{"compound": "Y3U2O10", "space_group": "C2/m", "method": "r²SCAN", "conventional cell volume (30 atoms) [Å³]": 377.1}
{"compound": "AgNO3", "space_group": "R-3c", "method": "LDA", "conventional cell volume (hexagonal axes) [Å³]": 354.8, "number of atoms in the cell": 30}
{"compound": "CuSiP2", "space_group": "I-42d, no. 122", "method": "PET-OMat-S (machine-learned potential)", "conventional cell volume [Å³]": 288.7, "number of formula units Z": 4}
{"compound": "Ba3SiSeS3O", "space_group": "R3m, no. 160", "method": "r²SCAN", "conventional cell volume (hexagonal axes, 27 atoms) [Å³]": 779.7}
{"compound": "YScO3", "space_group": "P3m1", "method": "GGA-PBE", "conventional cell volume (5 atoms) [Å³]": 62.90, "volume per atom [Å³]": 12.58}
{"compound": "CuMnSe2", "space_group": "Pna21, no. 33", "method": "r2SCAN+rVV10", "conventional cell volume [Å³]": 350.4, "number of atoms in the cell": 16}
{"compound": "perovskite-type rubidium niobate", "space_group": "Amm2, no. 38", "method": "GGA-PBEsol", "conventional cell volume [Å³]": 134.4, "number of formula units Z": 2}
{"compound": "ordered In0.5Ga0.5AlO3", "space_group": "Cm, no. 8", "method": "MACE-MPA-0 (machine-learned potential)", "conventional cell volume [Å³]": 223.4, "number of atoms in the cell": 20}
{"compound": "Ti3WSi8", "space_group": "Amm2, no. 38", "method": "PET-OMat-S (machine-learned potential)", "conventional cell volume (24 atoms) [Å³]": 343.5}
{"compound": "ZrTi(CN2)N2", "space_group": "P3m1", "method": "r2SCAN+rVV10", "conventional cell volume [Å³]": 80.57, "number of atoms in the cell": 7}
{"compound": "PdNi3GeSi", "space_group": "P3m1, no. 156", "method": "r²SCAN", "conventional cell volume [Å³]": 72.12, "number of atoms in the cell": 6}
{"compound": "SrCo2As2", "space_group": "I4/mmm, no. 139", "method": "GGA-PBE", "conventional cell volume (Z = 2) [Å³]": 183.9}
{"compound": "ordered Hf0.5Ti0.5Te2", "space_group": "I-4m2, no. 119", "method": "r²SCAN", "conventional cell volume (12 atoms) [Å³]": 367.6}
{"compound": "Hf3TaIn8", "space_group": "I4/mmm, no. 139", "method": "r²SCAN", "conventional cell volume (24 atoms) [Å³]": 547.7}
{"compound": "Cs2PdBr4", "space_group": "P4/mmm", "method": "RPBE", "conventional cell volume (Z = 1) [Å³]": 350.9}
{"compound": "cubic perovskite SrTaO3", "method": "GGA-PBEsol", "conventional cell volume [Å³]": 64.85, "number of formula units Z": 1}
{"compound": "RbYbBr3", "space_group": "P4/mbm, no. 127", "method": "r2SCAN+rVV10", "conventional cell volume (Z = 2) [Å³]": 344.1}
{"compound": "Pd3Pt3Cu2Zn4", "space_group": "P4/mmm, no. 123", "method": "r²SCAN", "conventional cell volume [Å³]": 165.1, "number of atoms in the cell": 12}
{"compound": "sodium ferrate(V)", "space_group": "Pmn21, no. 31", "method": "r²SCAN", "conventional cell volume (16 atoms) [Å³]": 199.8}
{"compound": "PdZn2", "space_group": "P4/mmm, no. 123", "method": "GGA-PBEsol", "conventional cell volume [Å³]": 50.77, "number of formula units Z": 1, "volume per atom [Å³]": 16.92}
{"compound": "La2Cu5PdNi4", "space_group": "Cmmm, no. 65", "method": "GGA-PBEsol", "conventional cell volume [Å³]": 352.7, "number of atoms in the cell": 24}
{"compound": "bismuth oxide fluoride", "space_group": "R-3m, no. 166", "method": "r2SCAN+D4", "conventional cell volume (hexagonal axes, 18 atoms) [Å³]": 275.6, "volume per atom [Å³]": 15.31}
{"compound": "Mn2Fe5Pd3", "space_group": "P2/m, no. 10", "method": "GGA-PBEsol", "remark": "doubtful", "conventional cell volume [Å³]": 121.8, "number of formula units Z": 1, "volume per atom [Å³]": 12.18}
{"compound": "LuCu5", "space_group": "F-43m, no. 216", "method": "PET-MAD-S 1.6 (machine-learned potential)", "conventional cell volume (24 atoms) [Å³]": 328.2}
{"compound": "CaCoSnO4", "space_group": "Imma, no. 74", "method": "r2SCAN+U", "conventional cell volume (28 atoms) [Å³]": 369.3}
{"compound": "MgLiBi", "space_group": "P4/nmm, no. 129", "method": "r²SCAN", "conventional cell volume (Z = 2) [Å³]": 138.5, "volume per atom [Å³]": 23.09}
{"compound": "W2MoPd3Si3", "space_group": "I4mm", "method": "r²SCAN", "conventional cell volume (18 atoms) [Å³]": 260.0}
{"compound": "Ca2MgHg3O6", "space_group": "C2/m", "method": "revPBE0", "conventional cell volume [Å³]": 393.8, "number of formula units Z": 2}
{"compound": "Pd5Te7", "space_group": "C2/m, no. 12", "method": "r²SCAN", "conventional cell volume [Å³]": 585.1, "number of formula units Z": 2}
{"compound": "Rb2GeO2S", "space_group": "C2/c", "method": "r2SCAN+rVV10", "conventional cell volume [Å³]": 475.9, "number of atoms in the cell": 24}
{"compound": "Y2InN", "space_group": "R-3m, no. 166", "method": "SG4", "conventional cell volume (hexagonal axes) [Å³]": 246.4, "number of atoms in the cell": 12, "volume per atom [Å³]": 20.53}
{"compound": "FrCs3At4", "space_group": "Im-3m", "method": "r2SCANh", "conventional cell volume [Å³]": 847.0, "number of formula units Z": 2, "volume per atom [Å³]": 52.94}